Simulation summary

## Mn2NiV6O18 in P-1
PBE+U results
unit cell volume (Z = 1): 326.4 Å³

## Pd6Au2Ag in C2/m
EAM (force field) results
unit cell volume: 277.4 Å³
number of formula units Z: 2

## CsYCo2Br8 in #12
r2SCAN+U+rVV10 results
unit cell volume: 821.0 Å³
number of formula units Z: 2

## LaYbSe3 in #63
DFT-PBEsol results
remark: doubtful: two programs disagree under PBEsol
unit cell volume: 517.4 Å³
number of formula units Z: 4

## NbVO5 in #62
DFT-r2SCAN results
unit cell volume: 462.0 Å³
number of formula units Z: 4
volume per atom: 16.50 Å³

## Rb2MoF4Br2 in #139
HISS results
unit cell volume: 450.8 Å³
number of formula units Z: 2

## CuPt-ordered In2PAs
PET-OMAD-S (machine-learned potential) results
unit cell volume (hexagonal axes): 321.4 Å³
number of formula units Z: 3

## PbSbO2I in P21/m
mBEEF results
unit cell volume: 264.6 Å³
number of atoms in the cell: 10
volume per atom: 26.46 Å³